Computed values

Calculations on Y2PaMoO8 [Cmmm] with r2SCAN yield a density-of-states mass of conduction electrons of 12 m_0, an effective conduction band density of states (300 K) of 1e+21 cm^-3, a gap to the next-higher conduction band in the same spin channel of 0.00 eV, a hole effective mass m<sub>p</sub>* of 3.9 m_0, a hole DOS effective mass of 7.5 m_0 and an effective density of states for holes at T = 300 K of 5.1e+20 cm^-3.
Calculations on Li<sub>2</sub>CuPuCl<sub>8</sub> [P-1] with r2SCAN+rVV10 yield a density-of-states mass of conduction electrons of 17 m_0, an effective conduction band density of states (300 K) of 1.7e+21 cm^-3, a gap to the next-higher conduction band in the same spin channel of 0.15 eV, a hole effective mass m<sub>p</sub>* of 9.4 m_0, a hole DOS effective mass of 8.9 m_0 and an effective density of states for holes at T = 300 K of 6.7e+20 cm^-3.
With r2SCAN+rVV10, we obtain for Sn<sub>2</sub>SiS<sub>4</sub> [Cm] a density-of-states mass of conduction electrons of 0.80 m_0, an effective conduction band density of states (300 K) of 1.8e+19 cm^-3, a spacing of the two lowest CBs of 0.85 eV, a hole effective mass m<sub>p</sub>* of 0.57 m_0, a hole DOS effective mass of 0.64 m_0 and an effective density of states for holes at T = 300 K of 1.3e+19 cm^-3.
Calculations on Ho2OSeF2 [P63/m] with r2SCAN yield a density-of-states mass of conduction electrons of 5.0 m_0, an effective conduction band density of states (300 K) of 2.8e+20 cm^-3, a spacing of the two lowest CBs of 0.00 eV, a hole effective mass m<sub>p</sub>* of 1.1 m_0, a hole DOS effective mass of 4.9 m_0 and an effective density of states for holes at T = 300 K of 2.8e+20 cm^-3.